| Formula | Space group | Functional | Result |
|---|---|---|---|
| Hg4TeS3 | No. 215 | DFT (PBEsol) | volume of the conventional unit cell 221.3 Å³; number of formula units Z 1 |
| Sn3InO | Pm-3m | MACE-MPA-0 (machine-learned potential) | cell volume V (Z = 1) 115.8 Å³; volume per atom 23.17 Å³ |
| IrRh | No. 166 | DFT (r2SCAN) | volume of the conventional unit cell (hexagonal axes, Z = 3) 83.70 Å³; volume per atom 13.95 Å³ |
| LiZr3Fe8 | P-4m2 | DFT (r2SCAN) | volume of the unit cell 172.7 Å³; number of atoms in the cell 12 |
| C10S4Cl4 | No. 2 | r2SCAN+D4 | volume of the unit cell (18 atoms) 313.7 Å³ |
| Sc5AgTe8 | No. 216 | r2SCAN+rVV10 | volume of the conventional unit cell 1757 Å³; number of formula units Z 4 |
| antiperovskite AlLa3C | - | DFT (r2SCAN) | unit-cell volume (Z = 1) 142.3 Å³ |
| Ni6PtMn | No. 123 | DFT (PBE) | cell volume V 94.54 Å³; number of formula units Z 1 |